Simulation summary

With r²SCAN, we obtain for the brannerite-type MgV2O6 (001) surface a specific surface energy of 0.52 J/m^2.
Calculations on the tetragonal Fe5Pt4Pd (110) surface [P4/mmm] (film 3.8 angstroms in thickness) with PET-OMat-S (machine-learned potential) yield a specific surface energy of 2.06 J/m^2.
With r2SCAN+rVV10, we obtain for the (001) surface of Td-NbIrTe4 [Pmn21] a specific surface energy of 0.20 J/m^2.
With r²SCAN, we obtain for the chalcopyrite ZnSiN2 (102) surface (top layer N, then Zn2Si2N2) a specific surface energy of 2.40 J/m^2.
With r²SCAN, we obtain for the trigonal Ti3Pt2NiSi3 (11-20) surface [P3m1] (film 4.1 angstroms in thickness) a specific surface energy of 2.21 J/m^2.
With r2SCAN+rVV10, we obtain for the monoclinic Ba5In2O2 (010) surface [C2/m] a specific surface energy of 0.46 J/m^2.
Calculations on the orthorhombic Y2InSn3 (151) surface [Cmmm] with r²SCAN yield a specific surface energy of 0.73 J/m^2.
With r²SCAN, we obtain for the hexagonal VN (20-21) surface [P6_3/mmc] a specific surface energy of 2.47 J/m^2.
With r2SCAN+rVV10, we obtain for the orthorhombic Na4PbBi3 (221) surface [Pmma] a specific surface energy of 0.43 J/m^2.
With r2SCAN+rVV10, we obtain for the cinnabar-type HgSe (11-20) surface a specific surface energy of 0.37 J/m^2.
Calculations on the orthorhombic TlAgTe (101) surface [Pnma] (top layer Tl, then Tl and Te) with r2SCAN+rVV10 yield a specific surface energy of 0.42 J/m^2.
Calculations on the tetragonal Cd2SbI (101) surface [I-42d] with r2SCAN+rVV10 yield a specific surface energy of 0.31 J/m^2.